Calculated properties

At the Meep, on r²SCAN+U with the gap of HSE06 level, Cu2VO3(AsO4) [Cm] shows a wire-grid extinction ratio at 365 nm of 0.0 dB and a wire-grid transmittance at 365 nm of 96 %.
At the Meep, on r²SCAN level, Ti2ZnB2 [Cmmm] shows a wire-grid extinction ratio at 365 nm of 28.3 dB and a wire-grid transmittance at 365 nm of 65 %.
According to Meep, on r²SCAN, Gd3Ni7B2 [P63/mmc] has a wire-grid extinction ratio at 365 nm of 28.8 dB and a wire-grid transmittance at 365 nm of 66 %.
According to Meep, on r²SCAN, Mg4PdGa2 [Cmmm] has a wire-grid extinction ratio at 365 nm of 24.4 dB and a wire-grid transmittance at 365 nm of 69 %.
According to an index that was given by hand, TaIrGe [F-43m] (gap: HSE06, wavelength: 365, period: 100, width: 30, height: 150) (remark: with an index that was given by hand) has a wire-grid extinction ratio at 365 nm of 50.9 dB, a wire-grid transmittance at 365 nm of 57 %, a film's refractive index n at 365 nm of 4.22 and a film's extinction coefficient k at 365 nm of 2.97.
According to Meep, on r²SCAN+U with the gap of HSE06, BiMn2O2(PO4) [Pnma] has a wire-grid extinction ratio at 365 nm of 0.0 dB and a wire-grid transmittance at 365 nm of 96 %.
At the Meep, on r²SCAN with the gap of HSE06 level, Mg3UN4 [Cmmm] shows a wire-grid extinction ratio at 365 nm of 3.9 dB and a wire-grid transmittance at 365 nm of 90 %.